Calculated properties

[r2SCAN+rVV10] monoclinic TlAlS2 [C2/c, monoclinic]: average electron effective mass = 0.44 m0